Simulation summary

Formula; Symmetry; Case; Theory; Remark; Result
YbPtSi; #62; -; r2SCAN; -; "interband contribution to ε_2 at 3 eV 9.6; interband contribution to ε_2 at 5 eV 7.8"
Cs3As2Cl9; #164; electrons as charge carriers; r2SCAN with spin–orbit coupling; -; "thermopower S with 1e+18 carriers/cm³ at 900 K -711 μV/K; thermopower S with 1e+19 carriers/cm³ at 900 K -513 μV/K; thermopower S with 1e+20 carriers/cm³ at 900 K -315 μV/K; thermopower S with 1e+21 carriers/cm³ at 900 K -120 μV/K"
low-temperature GeS2; #43; at 600 K; r2SCAN+rVV10; -; "median mean free path of heat-carrying phonons 2.3 nm; median phonon group velocity (heat-carrying modes) 1.5 km/s; median relaxation time τ of the heat carriers 1.6 ps"
Sr2TbAlSe5; #36; selenium vacancy (VSe), site 4a at 0 0.5 0.91; r2SCAN+rVV10 with HSE06 band edges; "further charges may be stable; 4f levels left out"; "(2+/+) defect level above the top of the valence band 1.24 eV; (2+/+) defect level below the bottom of the conduction band 1.22 eV; (+/0) defect level above the top of the valence band 1.29 eV; (+/0) defect level below the bottom of the conduction band 1.17 eV"